compound; space group; functional; result
GdCsSeS; P2/m, monoclinic; r2SCAN0; "conventional cell volume 252.5 Å³; number of atoms in the cell 8"
CoGeO3; R-3; r2SCAN+U; unit cell volume (hexagonal axes, 30 atoms) 296.7 Å³
NbW4Mo; C2/m; HISS; cell volume V (12 atoms) 191.0 Å³
Sc5ZrIn3; P63/mcm; r2SCAN; "unit cell volume (18 atoms) 412.2 Å³; volume per atom 22.90 Å³"
FrWCl7; P21; r2SCAN; "volume of the conventional unit cell (Z = 4) 1153 Å³; volume per atom 32.04 Å³"
Al2PAs; R3m, rhombohedral; LAK; "unit cell volume (hexagonal axes) 265.3 Å³; number of formula units Z 3"
SnCdBeO4; P-42c, tetragonal; MACE-MPA-0 (machine-learned potential); "unit cell volume (Z = 2) 196.0 Å³; volume per atom 14.00 Å³"
AgCuLi2S2; P-4m2, tetragonal; PBEsol; unit cell volume (6 atoms) 93.39 Å³
InTiY2N; P4/mmm, tetragonal; r2SCAN+rVV10; conventional cell volume (Z = 1) 99.31 Å³
SrCsCl3; Cmcm, orthorhombic; r2SCAN+rVV10; "volume of the conventional unit cell (20 atoms) 664.0 Å³; volume per atom 33.20 Å³"
CuZrLa; Cmcm, orthorhombic; r2SCAN+D3(BJ); unit cell volume (12 atoms) 275.8 Å³
Cd3Au4La; P4/mmm, tetragonal; PBEsol; unit cell volume (8 atoms) 181.2 Å³
TlCd2AgSe4; I-42m, tetragonal; r2SCAN; "volume of the unit cell 464.9 Å³; number of formula units Z 2"
Zr3B2P8O24F10; P-1, triclinic; r2SCAN+rVV10; "volume of the conventional unit cell 593.1 Å³; number of atoms in the cell 47"
Sn3Ir3Ru3In2Mg; Imm2, orthorhombic; SevenNet-l3i5 (machine-learned potential); "cell volume 404.0 Å³; number of atoms in the cell 24"
Tl2Rb3CsCl10; Pmm2, orthorhombic; PBEsol; "unit cell volume 542.4 Å³; number of atoms in the cell 16; volume per atom 33.90 Å³"